Q: What does DFT-r2SCAN give for Cr$_2$Mn$_6$Cu$_3$Al$_8$Si$_{10}$ (I4/mmm)?
A: The magnetic moment per formula unit is 0.00 μB.